Computed values

We ran B1WC on elpasolite Cs$_{2}$NaInF$_{6}$ and found that its unit cell volume is 694.1 Å³ and its number of atoms in the cell is 40.
When Na$_{3}$PoF [No. 221] is calculated with r2SCAN+rVV10, the unit cell volume is 105.1 Å³ and the number of formula units Z is 1.
When C18H15AgN4O4 [P-1, no. 2] is calculated with r2SCAN+rVV10, the unit cell volume (Z = 1) is 401.1 Å³ and the volume per atom is 9.550 Å³.
When Na$_{2}$AlGaS$_{4}$ [No. 82] is calculated with DFT (r2SCAN), the unit cell volume is 361.8 Å³ and the number of formula units Z is 2.
When PdInSn [F-43m] is calculated with DFT (PBEsol), the unit cell volume (Z = 4) is 260.9 Å³.
When KAuC$_{2}$ [No. 12] is calculated with hybrid DFT (HSE06), the unit cell volume is 194.9 Å³ and the number of atoms in the cell is 8.
When MnCuGa [No. 63] is calculated with DFT (r2SCAN), the unit cell volume is 334.1 Å³ and the number of formula units Z is 8.
We ran r2SCAN+U on CoV$_{3}$O$_{8}$ [No. 1] and found that its unit cell volume (12 atoms) is 138.2 Å³ and its volume per atom is 11.52 Å³.
When PbO [No. 129] is calculated with revPBE (remark: it relaxed far from the starting structure), the unit cell volume is 145.4 Å³ and the number of formula units Z is 2.
When antifluorite Mg$_{2}$Si is calculated with DFT-LDA, the unit cell volume (12 atoms) is 250.0 Å³ and the volume per atom is 20.83 Å³.
We ran DFT (r2SCAN) on W$_{5}$IrC$_{4}$ [No. 166] and found that its unit cell volume (hexagonal axes, Z = 6) is 683.4 Å³.
We ran PW91 on wurtzite GaP [No. 186] and found that its unit cell volume is 84.92 Å³ and its number of formula units Z is 2.
When CoTeI [No. 59] is calculated with r2SCAN+rVV10, the unit cell volume is 157.5 Å³ and the number of atoms in the cell is 6.
When Mn$_{2}$S$_{3}$ [No. 167] is calculated with MACE-MPA-0 (machine-learned potential), the unit cell volume (hexagonal axes) is 487.9 Å³, the number of formula units Z is 6 and the volume per atom is 16.26 Å³.
We ran DFT-LDA on RbLiO [P63/mmc] and found that its unit cell volume (Z = 2) is 85.38 Å³.
When Bi$_{2}$CoTcO$_{6}$ [No. 14] is calculated with DFT (r2SCAN), the unit cell volume is 247.2 Å³ and the number of formula units Z is 2.